Ni5SbTe2 (space group I4/mmm) by PBEsol+DMFT → γ_el 15.584 mJ/(mol K²)